According to r²SCAN, Ba2PdCmO6 in Fm-3m has a Re(ε) at 633 nm of 2.3 and an ε″(633 nm) of 2.1.
According to r²SCAN, Zr3Mn2In3 in No. 189 has a Re(ε) at 633 nm of -0.79 and an ε″(633 nm) of 17.
According to r²SCAN, TiNbPd2 in P4/mmm has a Re(ε) at 633 nm of -12 and an ε″(633 nm) of 17.
At the r²SCAN level, BaLa(BO3)2 in No. 148 shows a Re(ε) at 633 nm of 1.2 and an ε″(633 nm) of 0.65.
At the r²SCAN level, Ta3RuN in No. 63 shows a Re(ε) at 633 nm of 3.4 and an ε″(633 nm) of 26.
At the r²SCAN level, Sc6PSe3S2 in No. 12 shows a Re(ε) at 633 nm of -2.9 and an ε″(633 nm) of 5.2.
According to r²SCAN, Ag3Zn2In2 in P-1 has a Re(ε) at 633 nm of -24 and an ε″(633 nm) of 24.
At the r²SCAN level, Sc8CSe3S4 in R-3m shows a Re(ε) at 633 nm of -1.1 and an ε″(633 nm) of 5.1.
According to r²SCAN+rVV10, BiAlSe2 in C2/c has a Re(ε) at 633 nm of 11 and an ε″(633 nm) of 8.9.
At the r²SCAN level, ZrTaAl in No. 74 shows a Re(ε) at 633 nm of -0.79 and an ε″(633 nm) of 21.
According to r²SCAN, TiFe2Pt in No. 123 has a Re(ε) at 633 nm of 6.1 and an ε″(633 nm) of 39.
According to r²SCAN, Pt5AgZn4 in No. 123 has a Re(ε) at 633 nm of -6.0 and an ε″(633 nm) of 15.
At the r²SCAN level, Ag8AuIn2 in No. 12 shows a Re(ε) at 633 nm of -18 and an ε″(633 nm) of 10.
According to r²SCAN, Ca2PdAs in P21/m has a Re(ε) at 633 nm of 8.5 and an ε″(633 nm) of 12.
According to r²SCAN, CuGa2Al in P21/m has a Re(ε) at 633 nm of -19 and an ε″(633 nm) of 48.
According to r²SCAN, IrPtSb4 in No. 14 has a Re(ε) at 633 nm of 18 and an ε″(633 nm) of 22.
According to r²SCAN, Ir2ZnSi in Cmcm has a Re(ε) at 633 nm of 0.19 and an ε″(633 nm) of 19.
According to r²SCAN, perovskite-type NdRh3B has a Re(ε) at 633 nm of 13 and an ε″(633 nm) of 27.
At the r²SCAN level, CaMg2In in No. 59 shows a Re(ε) at 633 nm of -11 and an ε″(633 nm) of 25.
According to r²SCAN, TiIrAuZn in P4mm has a Re(ε) at 633 nm of -0.89 and an ε″(633 nm) of 23.
According to r²SCAN, Sc4RhCu3 in No. 47 has a Re(ε) at 633 nm of -3.5 and an ε″(633 nm) of 8.1.
At the r²SCAN level, La3Cu4Sn2Ge2 in No. 71 shows a Re(ε) at 633 nm of 6.9 and an ε″(633 nm) of 20.
According to r²SCAN, VCuZn in Cmme has a Re(ε) at 633 nm of -2.4 and an ε″(633 nm) of 27.
At the r²SCAN level, Ti3TaIr12 in No. 123 shows a Re(ε) at 633 nm of 29 and an ε″(633 nm) of 32.